Calculated properties

With r2SCAN, we obtain for B4IrRu4Y2 in Fmmm, no. 69 a permittivity at 633 nm (ε1) of 1.0 and a permittivity at 633 nm (ε2) of 13. With r2SCAN, we obtain for LiScMgPt in F-43m a permittivity at 633 nm (ε1) of 11 and a permittivity at 633 nm (ε2) of 13. Calculations on ScSnSe3 in Cmc21 with r²SCAN+rVV10 yield a permittivity at 633 nm (ε1) of 13 and a permittivity at 633 nm (ε2) of 6.1. Calculations on CuPd6Pt2 in C2/m, no. 12 with r2SCAN yield a permittivity at 633 nm (ε1) of -19 and a permittivity at 633 nm (ε2) of 17. Calculations on TbNiIn2 in Cmcm with r2SCAN yield a permittivity at 633 nm (ε1) of -0.29 and a permittivity at 633 nm (ε2) of 19. Calculations on GaMg2P2Rh5 in P4/mbm, no. 127 with r2SCAN yield a permittivity at 633 nm (ε1) of -0.38 and a permittivity at 633 nm (ε2) of 14. Calculations on BaCaAu2 in P63/mmc with r2SCAN yield a permittivity at 633 nm (ε1) of -5.7 and a permittivity at 633 nm (ε2) of 7.9. Calculations on B2 LuRh with r2SCAN yield a permittivity at 633 nm (ε1) of -6.1 and a permittivity at 633 nm (ε2) of 10. Calculations on AlAuHf4N2 in P-6m2, no. 187 with r2SCAN yield a permittivity at 633 nm (ε1) of -1.6 and a permittivity at 633 nm (ε2) of 18. Calculations on Ta2VMo in P4/mmm with r2SCAN yield a permittivity at 633 nm (ε1) of -0.57 and a permittivity at 633 nm (ε2) of 18. Calculations on BaCu2P4 in Fddd, no. 70 with r2SCAN yield a permittivity at 633 nm (ε1) of 16 and a permittivity at 633 nm (ε2) of 9.7. With r2SCAN, we obtain for Heusler InMnNi2 a permittivity at 633 nm (ε1) of -2.4 and a permittivity at 633 nm (ε2) of 14.